Calculated properties

With DFT (r2SCAN), we obtain for Mg2 Ni1 Zr1 (space group P4mm) a d_NN(Zr–Ni) of 2.68 angstrom, a d_NN(Mg–Ni) of 2.72 angstrom and a closest Mg–Mg contact distance of 3.11 angstrom. Calculations on Br4 Cl2 Tl2 V1 (space group C2/m) with r²SCAN+U+rVV10 yield a d_NN(V–Cl) of 2.23 angstrom, a d_NN(V–Br) of 2.53 angstrom and a d_NN(Tl–Br) of 3.30 angstrom. Calculations on Ag1 Ca1 F6 La1 (space group P3) with DFT (r2SCAN) yield a d_NN(Ag–F) of 2.34 angstrom, a d_NN(Ca–F) of 2.42 angstrom and a d_NN(La–F) of 2.43 angstrom. Calculations on Ba1 Sr5 (space group P-62m) with DFT (r2SCAN) yield a closest Sr–Sr contact distance of 4.32 angstrom and a d_NN(Ba–Sr) of 4.35 angstrom. With DFT (r2SCAN), we obtain for As2 Be1 (space group C2/c) a d_NN(Be–As) of 2.21 angstrom. Calculations on MoF6 (space group Pnma) with r²SCAN+rVV10 yield a d_NN(Mo–F) of 1.83 angstrom. Calculations on Ti1 Zn1 Zr1 (space group P4/nmm) with DFT (r2SCAN) yield a closest Zn–Zn contact distance of 2.61 angstrom, a closest Ti–Ti contact distance of 2.88 angstrom and a d_NN(Zr–Zn) of 2.96 angstrom. Calculations on MoSi2-type Ti2Pd with DFT (r2SCAN) yield a d_NN(Ti–Pd) of 2.73 angstrom. Calculations on Ce3 Ge1 K3 S8 (space group R-3m) with r²SCAN+rVV10 yield a d_NN(Ge–S) of 2.73 angstrom, a d_NN(Ce–S) of 2.75 angstrom and a d_NN(K–S) of 3.16 angstrom. With r²SCAN+U, we obtain for Ca2 Cu1 Ir1 O6 (space group C2/m) a d_NN(Ir–O) of 1.90 angstrom, a d_NN(Cu–O) of 1.95 angstrom and a d_NN(Ca–O) of 2.27 angstrom. With DFT (r2SCAN), we obtain for Mo4 Nb2 V5 (space group P-1) a d_NN(V–Mo) of 2.57 angstrom, a closest V–V contact distance of 2.58 angstrom and a d_NN(Nb–Mo) of 2.66 angstrom. Calculations on ScOsGe2 (space group Pbam) with DFT (r2SCAN) yield a d_NN(Os–Ge) of 2.44 angstrom, a closest Ge–Ge contact distance of 2.47 angstrom and a d_NN(Sc–Ge) of 2.70 angstrom. Calculations on Ni1 Pt3 (space group C2/m) with DFT (r2SCAN) yield a d_NN(Ni–Pt) of 2.65 angstrom and a closest Pt–Pt contact distance of 2.70 angstrom. Calculations on Pd2 Pt1 Se4 (space group Imma) with DFT (r2SCAN) yield a d_NN(Pd–Se) of 2.47 angstrom and a d_NN(Pt–Se) of 2.52 angstrom. Calculations on Fe1 Ir1 Nb14 (space group P4/mmm) with DFT (r2SCAN) yield a d_NN(Nb–Fe) of 2.80 angstrom, a closest Nb–Nb contact distance of 2.80 angstrom and a d_NN(Nb–Ir) of 2.81 angstrom. With DFT (r2SCAN), we obtain for Ba3In2O5F2 (space group I4/mmm) a d_NN(In–O) of 2.09 angstrom, a d_NN(In–F) of 2.55 angstrom and a d_NN(Ba–O) of 2.67 angstrom.